DFT results

DFT-r2SCAN predicts that Ga$_2$LaO$_6$Y [No. 80] has a volume of the conventional unit cell of 2085 Å³ and a number of atoms in the cell of 160.

r2SCAN+D3(BJ) gives CS$_2$ [No. 136] a volume of the conventional unit cell (Z = 2) of 161.4 Å³.

DFT-r2SCAN predicts that Bi$_2$MoO$_6$ [No. 64] has a volume of the conventional unit cell of 481.3 Å³, a number of atoms in the cell of 36 and a volume per atom of 13.37 Å³.

DFT-r2SCAN gives CrInAl2 [I4/mmm] a volume of the conventional unit cell of 135.1 Å³, a number of atoms in the cell of 8 and a volume per atom of 16.88 Å³.

rev-vdW-DF2 predicts that ordered SnS$_{0.5}$Se$_{0.5}$ [No. 26] has a volume of the conventional unit cell of 208.1 Å³, a number of atoms in the cell of 8 and a volume per atom of 26.01 Å³.

DFT-HSE06 predicts that Br$_6$PtSr [No. 148] has a volume of the conventional unit cell (hexagonal axes, Z = 3) of 755.8 Å³.

DFT (LDA) gives trigonal Te [P3121] a volume of the conventional unit cell of 93.76 Å³ and a number of atoms in the cell of 3.

PET-OMat-S (machine-learned potential) gives BeSe$_2$TeZn$_2$ [No. 156] a volume of the conventional unit cell of 139.9 Å³ and a number of atoms in the cell of 6.

DFT-PBEsol gives Ge$_2$Ru$_2$Th [No. 139] a volume of the conventional unit cell (10 atoms) of 178.5 Å³.

PET-MAD-S 1.6+D3(BJ) (machine-learned potential) predicts that ordered Ba$_{0.5}$Sr$_{0.25}$Ca$_{0.25}$Te [No. 10] has a volume of the conventional unit cell (8 atoms) of 307.2 Å³ and a volume per atom of 38.40 Å³.

DFT-PBEsol predicts that AsRu$_2$SiY [No. 107] has a volume of the conventional unit cell (Z = 2) of 165.9 Å³.

DFT-PBE gives GePt3S4 [Pmmm] a volume of the conventional unit cell (Z = 1) of 161.5 Å³ and a volume per atom of 20.19 Å³.

DFT-r2SCAN predicts that Si$_2$Zr [No. 180] has a volume of the conventional unit cell of 149.6 Å³, a number of atoms in the cell of 9 and a volume per atom of 16.62 Å³.

MACE-MPA-0 (machine-learned potential) predicts that Cd$_2$Mg$_3$O$_6$Zn [No. 8] has a volume of the conventional unit cell of 325.0 Å³ and a number of formula units Z of 2.

DFT-PBEsol predicts that CsCl-type AlRu has a volume of the conventional unit cell of 26.34 Å³ and a number of atoms in the cell of 2.

r2SCAN+rVV10 gives AlRu$_4$Ta [No. 216] a volume of the conventional unit cell (24 atoms) of 358.6 Å³.

DFT-r2SCAN gives OsO2 [Pbcn] a volume of the conventional unit cell (Z = 4) of 124.1 Å³.

DFT-PBEsol predicts that scheelite-type LuO$_4$V has a volume of the conventional unit cell (Z = 4) of 269.2 Å³.

r2SCAN+rVV10 predicts that Ge$_3$Rh$_2$Se$_3$ [No. 148] has a volume of the conventional unit cell (hexagonal axes, Z = 6) of 945.6 Å³.

DFT-PBEsol gives AuGaTe$_2$ [No. 8] a volume of the conventional unit cell of 241.2 Å³, a number of atoms in the cell of 8 and a volume per atom of 30.15 Å³.

DFT-r2SCAN predicts that Al$_9$Ru$_{16}$Ta$_7$ [No. 225] has a volume of the conventional unit cell of 1841 Å³ and a number of formula units Z of 4.

DFT-r2SCAN gives Au$_2$HgTh [No. 63] a volume of the conventional unit cell of 360.3 Å³ and a number of formula units Z of 4.

SevenNet-0 (machine-learned potential) gives F$_6$InTl [No. 148] a volume of the conventional unit cell (hexagonal axes, 24 atoms) of 399.0 Å³.

DFT-r2SCAN predicts that skutterudite LaP$_{12}$Ru$_4$ has a volume of the conventional unit cell (34 atoms) of 528.4 Å³.